Task: estimate the r2SCAN+D3(BJ)-ATM result for K2RuCl4Br2 in I4/mmm.
Answer: unit cell volume 481.9 Å³ and number of atoms in the cell 18